| compound | symmetry | theory | remark | result |
|---|---|---|---|---|
| EuIrSn2 | Cmcm, #63 | DFT (PBEsol) | - | volume of the unit cell (Z = 4) 356.8 Å³ |
| Rb2Cs2OBr2 | I4/mmm, #139 | DFT (r2SCAN) | - | conventional cell volume 575.2 Å³; number of formula units Z 2 |
| SrSiF6 | R-3, #148 | DFT (r2SCAN) | - | volume of the unit cell (hexagonal axes) 329.0 Å³; number of atoms in the cell 24 |
| NbP | I41md, #109 | DFT (PBE) | - | conventional cell volume 127.7 Å³; number of atoms in the cell 8 |
| 2H-CuAlO2 | P63/mmc, #194 | CHGNet 0.3.0 (machine-learned potential) | - | unit cell volume (Z = 2) 81.67 Å³; volume per atom 10.21 Å³ |
| Ca2LaNbO6 | R3, #146 | optB88-vdW | - | conventional cell volume (hexagonal axes) 437.9 Å³; number of formula units Z 3; volume per atom 14.60 Å³ |
| Hf2Bi | C2/m, #12 | r²SCAN+rVV10 | - | unit cell volume (24 atoms) 561.8 Å³; volume per atom 23.41 Å³ |
| Co2HfSi2 | I4/mmm, #139 | MACE-MPA-0 (machine-learned potential) | - | unit cell volume (10 atoms) 134.9 Å³ |
| SnSi5C6 | Cm | SevenNet-l3i5 (machine-learned potential) | - | unit cell volume 271.9 Å³; number of formula units Z 2 |
| Rb2V2Br5Cl | Amm2, #38 | DFT (PBEsol) | not the ground state | unit cell volume (20 atoms) 576.5 Å³; volume per atom 28.83 Å³ |
| CuScCl4 | I-4, #82 | PET-OMAD-S (machine-learned potential) | - | unit cell volume 318.2 Å³; number of formula units Z 2 |
| Lu2PdAg | P4/mmm | DFT (PBEsol) | - | conventional cell volume 82.07 Å³; number of atoms in the cell 4 |
| K3CdZn2F9 | P-3m1, #164 | DFT (r2SCAN) | - | volume of the unit cell 215.2 Å³; number of formula units Z 1 |
| SrMo2Ge2C | P4/mmm, #123 | MACE-MPA-0 (machine-learned potential) | - | unit cell volume 103.9 Å³; number of formula units Z 1 |
| Y2NO | R-3m | DFT (r2SCAN) | - | unit cell volume (hexagonal axes, 12 atoms) 170.4 Å³; volume per atom 14.20 Å³ |
| La2MnAu3Ge4 | P-4m2 | DFT (r2SCAN) | - | unit cell volume 208.4 Å³; number of atoms in the cell 10 |
| bcc V | - | MEAM (force field) | - | conventional cell volume (2 atoms) 27.85 Å³; volume per atom 13.92 Å³ |
| MgZn2HgSe4 | Aem2, #39 | hybrid DFT (HSE06) | - | cell volume 811.3 Å³; number of formula units Z 4 |
| MgSnO3 | Pnma, #62 | rigid-ion Morse (force field) | - | unit cell volume 221.1 Å³; number of atoms in the cell 20 |
| W3Re | P2/m, #10 | EAM (force field) | - | unit-cell volume 60.42 Å³; number of formula units Z 1 |
| In3NAs2 | Imm2, #44 | DFT (PBEsol) | - | conventional cell volume (12 atoms) 278.5 Å³ |
| Cu3Al | P63/mmc, #194 | PET-OMat-S (machine-learned potential) | - | unit cell volume (8 atoms) 98.96 Å³ |
| PbZnF6 | R-3 | r²SCAN+rVV10 | - | volume of the unit cell (hexagonal axes, Z = 3) 317.0 Å³ |
| Nb | Im-3m, #229 | PBE+D3(BJ)-ATM+SOC | - | cell volume V 35.07 Å³; number of atoms in the cell 2; volume per atom 17.54 Å³ |